DFT results

formula; symmetry; case; method; result
VOF; #31; -; r²SCAN+U; net spin moment 0.67 Bohr magnetons per atom
Li3BrICl; #9; -1.5% biaxial strain in the (100) plane; r²SCANh; calculated E_gap 5.65 eV
Ti3IrO; #140; -; r²SCAN; "DOS at EF with SOC 0.56 per eV per atom; cohesive energy with SOC 6.23 eV/atom"
Cc Cu2GeS3(010) on P42/nmc ZrO2(100); -; -; r²SCAN+rVV10 with HSE06 band edges; "valence band offset ΔEv (positive if lower in ZrO2) 3.91 eV; conduction band offset ΔEc (positive if lower in ZrO2) -0.553 eV"
B2 RhAl; #221; -; r²SCAN; "vibrational free energy F_vib at T = 50 K 44 meV atom⁻¹; vibrational free energy F_vib at T = 100 K 43 meV atom⁻¹; vibrational free energy F_vib at T = 200 K 31 meV atom⁻¹; vibrational free energy F_vib at T = 298 K 10 meV atom⁻¹; vibrational free energy F_vib at T = 600 K -95 meV atom⁻¹; vibrational free energy F_vib at T = 1000 K -293 meV atom⁻¹"
Ag4Zn3; #139; -; r²SCAN; "stiffness matrix element C11 152 GPa; stiffness matrix element C12 69.0 GPa; stiffness matrix element C13 97.0 GPa; stiffness matrix element C33 109 GPa; stiffness matrix element C44 51.5 GPa; stiffness matrix element C66 26.9 GPa"
high-temperature BaSiO3; -; P_Si, in the growth that favours it most; r²SCAN with HSE06 band edges; "formation energy in the +1 charge state with the Fermi level at the valence band maximum -2.90 eV; formation energy in the -1 charge state with the Fermi level at the valence band maximum 6.99 eV"
Rb2NaAsBr6; P21/c; -; r²SCAN+rVV10; "principal EFG component Vzz at the Rb site 1.47 ×10²¹ V/m²; Rb quadrupolar asymmetry parameter ηQ 0.77; unsigned quadrupole coupling constant (QCC) of Rb 4.76 MHz; highest NQR transition frequency for Rb 2.60 MHz; principal EFG component Vzz at the Na site -0.093 ×10²¹ V/m²; Na quadrupolar asymmetry parameter ηQ 0.72"